Computed values

[r2SCAN+D3(BJ)-ATM] MgHg₂ZnTe₄ in No. 160: atomic volume = 32.8 Å³ per atom
[r2SCAN] WCoP in No. 62: V_zz at the W nucleus = -20.4 ×10²¹ V/m², tungsten electric field gradient (EFG) asymmetry parameter = 0.01, V_zz at the Co nucleus = -1.85 ×10²¹ V/m², cobalt electric field gradient (EFG) asymmetry parameter = 0.29, unsigned quadrupole coupling constant (QCC) of Co = 18.8 MHz, highest ν_NQR(Co) = 3.99 MHz
[r2SCAN shifted to the HSE06 gap] Pb4TiO6 in Cc: photon energy hν at the 1 per micron onset of direct absorption = 3.40 eV, theoretical onset–gap separation (E_onset − E_gap) = 0.09 eV, photon energy hν at the 10 per micron onset of direct absorption = 3.75 eV, α at 589 nm (direct transitions only) = 0.00 per μm, ideal solar cell efficiency η (thickness L = 0.5 μm, direct absorption) = 1.5 %
[r2SCAN+rVV10] Cd₂Sn₂SbP₃ in No. 5, (100)-oriented surface, terminated by half a layer of SbP over Sn, from the bulk band edges: E_vac − E_CBM = 4.64 eV
[r2SCAN+rVV10] gadolinium iodide in No. 12: N_v at 300 K = 1.1e+20 cm⁻³, energy separation to the next valence band of the same spin = 0.03 eV
[MACE-MPA-0 (machine-learned potential)] Sc₂NiGa in No. 123: elastic tensor component C44 = 50.52 GPa, Hill-averaged Poisson ratio = 0.286, polycrystalline longitudinal sound velocity = 5.186 km s⁻¹, transverse sound velocity v_t of the polycrystalline aggregate = 2.838 km s⁻¹, elastic Debye temperature θ_D = 363.6 K
[r2SCAN with HSE06 band edges] Sr2PO3N in Pnma, O vacancy, site 8d at 0.23 0.53 0.33 (remark: further charges may be stable): (+2/+1) thermodynamic transition level above the valence band edge = 1.34 eV, (+2/+1) thermodynamic transition level below the conduction band edge = 3.91 eV, (+1/0) thermodynamic transition level above the valence band edge = 1.76 eV, (+1/0) thermodynamic transition level below the conduction band edge = 3.49 eV, (0/-2) thermodynamic transition level above the valence band edge = 4.67 eV, (0/-2) thermodynamic transition level below the conduction band edge = 0.58 eV
[r2SCAN+rVV10] tetragonal GeO₂(101)/rhombohedral Ga₂O₃(101̄1) junction: W_sep = 1.48 J/m2, smallest cross-interface atomic separation = 1.84 angstrom, interface dipole potential = -0.14 eV
[PBEsol] Au2TiAl in Fm-3m: mass per unit volume = 12.01 g/cm^3, energy above the convex hull of competing phases = 21 meV/atom, N(E_F) = 0.54 per eV per atom
[r2SCAN+rVV10] BaHfSe₃ in No. 2: elastic constant C45 = -0.5 GPa, elastic constant C46 = 2.8 GPa, elastic constant C56 = 1.6 GPa
[PBEsol] Cs2LiTlCl6 in Fm-3m, +1.5% biaxial strain in the (001) plane: softest optical mode frequency at q = 0 (negative if unstable) = 31.36 cm^-1, direction-averaged optical dielectric constant = 3.502, long-wavelength index of refraction (isotropic average) = 1.871
[r2SCAN+rVV10] KLi₂AsSe₄ in No. 121: electron band mass = 0.52 m_0
[r2SCAN] CsVN₂ in No. 227: atomic volume = 18.0 Å³ per atom
[HSE06] Ba₄Cu₂Sc₂O₉ in No. 69: largest sphere-integrated Cu moment magnitude = 0.55 μ_B
[G0W0+BSE] ZnNi2Br6 in P-31m: binding energy of the lowest Q = 0 exciton = 3.123 eV, energy of the first bright exciton = 4.841 eV
[r2SCAN+rVV10] Sr₅SnSe₆ in No. 12, temperature: 300 K: median free path ℓ of the phonons that carry heat = 15 nm, median speed of heat-carrying phonons = 2.0 km s⁻¹, median lifetime of the phonons responsible for heat conduction = 7.5 ps
[r2SCAN] SrCa2CdO4 in Cmmm: aa component of the lattice thermal conductivity tensor at 300 K (BTE with r2SCAN force constants) = 7.73 W/m-K, lattice contribution to the thermal conductivity along b at 300 K (Boltzmann transport, r2SCAN meta-GGA) = 6.54 W/m-K, κ_L along c at 300 K (r2SCAN-BTE) = 9.04 W/m-K, thermal-conductivity-weighted median phonon mean free path at 300 K from r2SCAN BTE calculations = 52.0 nm, isotopically pure average lattice thermal conductivity at 300 K (r2SCAN, BTE) = 7.85 W/m-K, proportion of the scattering of heat-conducting phonons due to four-phonon processes at 300 K with the r²SCAN meta-GGA = 12 %
[r2SCAN+rVV10] Sc₃Te₄ in No. 65: average Bader volume of Sc = 12.0 Å3, average Bader volume of Te = 40.1 Å3
[RPA+ on HSE06's orbitals] yttrium fluoride, migration of the H interstitial, orthorhombic, q = +1 (remark: this method missed its lab check): migration barrier in the (0 1 0) plane = 0.38 eV
[rev-vdW-DF2] Ta₁₀PdPt in No. 12: theoretical VBM–CBM gap = 0.00 eV
[r2SCAN] Nb5SiB2 in I4/mcm: V_zz at the Si nucleus = 1.24 ×10²¹ V/m², silicon electric field gradient (EFG) asymmetry parameter = 0.00, V_zz at the B nucleus = 0.58 ×10²¹ V/m², boron electric field gradient (EFG) asymmetry parameter = 0.28, unsigned quadrupole coupling constant (QCC) of B = 0.566 MHz, highest ν_NQR(B) = 0.287 MHz
[r2SCAN+rVV10] Sr₂Hf₃S₈ in No. 12: energy above the convex hull = 33 meV/atom, cohesive energy E_c = 5.75 eV/atom, mass per unit volume = 4.90 g/cm^3, formation enthalpy with spin-orbit coupling = -2.014 eV/atom
[r2SCAN] MoMnInC in No. 164: absorption cross section per unit volume of a small sphere in water from 400 to 700 nm = 11 μm²/μm³, absorption cross section per unit volume of a small sphere in water from 700 to 1350 nm = 3.7 μm²/μm³
[r2SCAN] CaPdAsO₆ in No. 149: shear modulus = 52.6 GPa, Young's modulus = 138 GPa, Poisson's ratio σ = 0.31, mass per unit volume = 4.83 g/cm^3, bulk modulus B = 108 GPa, universal anisotropic index = 0.86